Computed values

Formula & Symmetry & Method & Remark & Result \\
\hline
Ag2CdSiS4 & Pmn21 & r2SCAN meta-GGA & signs depend on the cell's orientation & Pockels coefficient (r33) -3.25 pm/V; Pockels coefficient (r23) 1.62 pm/V; Pockels coefficient (r51) 1.49 pm/V; Pockels coefficient (r42) 1.32 pm/V; Pockels coefficient (r13) 1.23 pm/V \\
ZnSnAsP & I212121 & r2SCAN meta-GGA & signs depend on the cell's orientation & Pockels coefficient (r63) -3.04 pm/V; Pockels coefficient (r41) -3.03 pm/V; Pockels coefficient (r52) -3.02 pm/V \\
chalcopyrite MgGeSb$_{2}$ & - & r2SCAN and r2SCAN+rVV10 & signs depend on the cell's orientation & Pockels coefficient (r63) -8.04 pm/V; Pockels coefficient (r41) -7.43 pm/V \\
Zn2TiO4 & P4322 & r2SCAN meta-GGA & signs depend on the cell's orientation & Pockels coefficient (r41) 0.29 pm/V \\
K3VO2(SO4)2 & P21 & r2SCAN meta-GGA & signs depend on the cell's orientation & Pockels coefficient (r22) -2.76 pm/V; Pockels coefficient (r32) 0.49 pm/V; Pockels coefficient (r41) 0.37 pm/V; Pockels coefficient (r63) -0.36 pm/V; Pockels coefficient (r43) 0.32 pm/V; Pockels coefficient (r52) -0.28 pm/V \\
Ag2CuPO4 & P1 & r2SCAN meta-GGA & signs depend on the cell's orientation & Pockels coefficient (r32) -1.81 pm/V; Pockels coefficient (r21) 1.53 pm/V; Pockels coefficient (r33) 1.27 pm/V; Pockels coefficient (r12) -0.96 pm/V; Pockels coefficient (r63) 0.68 pm/V; Pockels coefficient (r13) 0.64 pm/V \\
Mg2SnGeN4 & Pmn21 & r2SCAN meta-GGA & signs depend on the cell's orientation & Pockels coefficient (r33) -1.67 pm/V; Pockels coefficient (r23) 0.80 pm/V; Pockels coefficient (r13) 0.72 pm/V; Pockels coefficient (r51) 0.52 pm/V; Pockels coefficient (r42) 0.35 pm/V \\
orthorhombic CsTbSiS$_{4}$ & P2$_{1}$2$_{1}$2$_{1}$ & r2SCAN and r2SCAN+rVV10 & signs depend on the cell's orientation & Pockels coefficient (r52) 0.69 pm/V; Pockels coefficient (r63) 0.29 pm/V; Pockels coefficient (r41) 0.27 pm/V \\